Computed values

formula	space group	functional	iron site moment [μ_B]	cobalt site moment [μ_B]	palladium site moment [μ_B]	nitrogen site moment [μ_B]
Fe2CoPdN	No. 123	r²SCAN	2.79	1.59	0.37	0.05